DFT results

Compound, Symmetry, Case, Functional, Remark, Result
RhBa, "P6₃/mmc, #194", -, r2SCAN+rVV10, -, density of electronic states g(E) within roughly 0.2 eV on either side of the Fermi level 0.581 states/eV per atom; average Fermi velocity 5.659 10⁵ m/s
Sn₂CuLi₂, -, "film, in (001) orientation,, about 10 Å thick, with Zn for the outermost Li", HISS, doubtful, density of electronic states g(E) within roughly 0.2 eV on either side of the Fermi level 0.417 states/eV per atom
Fe₃Co₂, "C2/m, #12", -1.2% biaxial strain in the (001) plane, LDA, -, density of electronic states g(E) within roughly 0.2 eV on either side of the Fermi level 0.753 states/eV per atom; spin polarization P close to the Fermi level -59.85 %; largest atomic spin magnetic moment 2.664 μ_B
CoPdO₂ delafossite, -, +1% uniaxial strain along [0001], WC, -, density of electronic states g(E) within roughly 0.2 eV on either side of the Fermi level 0.188 states/eV per atom; average Fermi velocity 4.639 10⁵ m/s
Y₃N₂, "R-3m, #166", -, r2SCAN+SOC, -, density of electronic states g(E) within roughly 0.2 eV on either side of the Fermi level 0.581 states/eV per atom
Cu (copper), "Fm-3m, #225", +1.5% uniaxial strain along [001], WC, -, density of electronic states g(E) within roughly 0.2 eV on either side of the Fermi level 0.293 states/eV per atom; average Fermi velocity 11.15 10⁵ m/s
La₄O, "Pm-3m, #221", -, WC, -, density of electronic states g(E) within roughly 0.2 eV on either side of the Fermi level 1.225 states/eV per atom
AlIrMnNb, "F-43m, #216", -, r2SCAN, -, density of electronic states g(E) within roughly 0.2 eV on either side of the Fermi level 0.041 states/eV per atom; G_VRH 129.2 GPa; VRH Young's modulus 328.9 GPa; elastic constant C11 406.9 GPa; elastic constant C12 159.0 GPa; elastic constant C44 132.8 GPa
Ga₂PtRh₃, "P2/m, #10", +3% biaxial strain in the (001) plane, TM, -, density of electronic states g(E) within roughly 0.2 eV on either side of the Fermi level 0.735 states/eV per atom
IrCo2Pt, R-3m, "(11-20) surface, 5.3 Å film", r2SCAN, -, density of electronic states g(E) within roughly 0.2 eV on either side of the Fermi level 0.800 states/eV per atom; spin polarization P close to the Fermi level -67.64 %; largest atomic spin magnetic moment 2.207 μ_B
PbCu₂S₂Se, "Imm2, #44", -, r2SCAN+D3(BJ), -, density of electronic states g(E) within roughly 0.2 eV on either side of the Fermi level 0.625 states/eV per atom
PbGe₂Si₂, "R3m, #160", on the lattice of SnGe2Si2, r2SCAN-L, -, density of electronic states g(E) within roughly 0.2 eV on either side of the Fermi level 0.050 states/eV per atom